compound; symmetry; case; functional; remark; result
InAl3N3Sb; No. 6; -; HSE06; -; formation energy from the elements -0.52 eV per atom
Sc2(CN2)3; R-3c; N vacancy; r2SCAN with HSE06 band edges; further charges may be stable; "(+1/0) donor level above the valence band 3.52 eV; (+1/0) donor level below the conduction band 1.15 eV; (0/-1) acceptor level above the valence band 3.89 eV; (0/-1) acceptor level below the conduction band 0.78 eV"
Sr2NiReO6; No. 87; -; LDA; -; calculated band gap 0.00 eV
MgIr3P2; No. 12; -; r2SCAN; -; "ħω_p 2.91 eV; r.m.s. Fermi speed 4.52 ×10⁵ m/s; product of resistivity and mean free path 27.6 ×10⁻¹⁶ Ω m²; lowest free-carrier plasma energy 1.66 eV; highest plasma frequency ωp in any direction 3.39 eV; ρλ along the most favorable axis 19.8 ×10⁻¹⁶ Ω m²"
Al3O3(PO4); No. 160; -; r2SCAN; signs depend on the cell's orientation; "SHG coefficient d33 0.82 pm/V; SHG coefficient d22 -0.51 pm/V; SHG coefficient d31 -0.14 pm/V"
In2Al5P7; No. 119; -; r2SCAN+D4; -; calculated Eg (direct) 1.759 eV
Zr5Ge3Si; No. 193; -; r2SCAN; -; "avg. Bader charge (Zr) 1.24 e; avg. Bader charge (Ge) -1.63 e; avg. Bader charge (Si) -1.31 e"
KTiPSe5; No. 12; -; HSE06; -; calculated band gap 1.64 eV